Calculations on Cu3N (P6322) with MACE-MPA-0 (machine-learned potential) yield a cell volume V of 88.53 Å³ and a number of formula units Z of 2.
With PET-MAD-S 1.6 (machine-learned potential), we obtain for LiAuS (P63/mmc) a cell volume V (Z = 2) of 109.3 Å³ and a volume per atom of 18.22 Å³.
With vdW-DF-C09, we obtain for Ba<sub>4</sub>SbCl<sub>5</sub> (Immm, no. 71) a cell volume V of 728.4 Å³ and a number of atoms in the cell of 20.
With PBE, we obtain for Pt<sub>2</sub>Ge<sub>3</sub> (P-3m1, no. 164) a cell volume V (Z = 1) of 91.93 Å³.
With LDA, we obtain for TiSi (Cmmm) a cell volume V of 55.16 Å³ and a number of atoms in the cell of 4.
With MACE-MPA-0 (machine-learned potential), we obtain for HfZrNb2O8 (Pm) a cell volume V of 136.6 Å³ and a number of formula units Z of 1.
With r2SCAN+rVV10, we obtain for ordered Hg<sub>0.5</sub>Cd<sub>0.5</sub>Te (P-4m2, no. 115) a cell volume V (4 atoms) of 138.6 Å³ and a volume per atom of 34.66 Å³.
With PBE, we obtain for TbSF (Pnma) a cell volume V of 206.5 Å³ and a number of formula units Z of 4.